{"compound": "monoclinic Co-Ni-Pt compound Co2Ni4Pt3", "space_group": "C2/m", "method": "DFT (PBEsol)", "E_mix (ref. Ni2Pt and Co2Pt, both P-3m1) [meV atom⁻¹]": -11.86, "νH": 0.293, "longitudinal sound velocity vl (polycrystalline) [km/s]": 5.357, "transverse elastic wave velocity in the polycrystal [km/s]": 2.897, "elastic Debye temperature θD [K]": 417.0}